First-principles data

Within r²SCAN, Ta3SiC (space group Cmcm) is found to have an a-axis thermal pressure coefficient at room temperature of 3.6 MPa/K, a thermal pressure slope ∂P_th/∂T along b at room temperature of 4.2 MPa/K and a temperature derivative of thermal pressure in the c direction at room temperature of 4.9 MPa/K.

tetragonal BiNi2Y5 (space group I4/mcm) was studied in r²SCAN, where its a-axis thermal pressure coefficient at room temperature equals 2.9 MPa/K, its thermal pressure slope ∂P_th/∂T along b at room temperature equals 2.9 MPa/K and its temperature derivative of thermal pressure in the c direction at room temperature equals 2.9 MPa/K.

tetragonal CrB (space group I41/amd) was studied in r²SCAN, where its a-axis thermal pressure coefficient at room temperature equals 5.2 MPa/K, its thermal pressure slope ∂P_th/∂T along b at room temperature equals 5.2 MPa/K and its temperature derivative of thermal pressure in the c direction at room temperature equals 4.3 MPa/K.

HfO2 (space group Pca21) was studied in r²SCAN, where its a-axis thermal pressure coefficient at room temperature equals 4.7 MPa/K, its thermal pressure slope ∂P_th/∂T along b at room temperature equals 4.4 MPa/K and its temperature derivative of thermal pressure in the c direction at room temperature equals 4.3 MPa/K.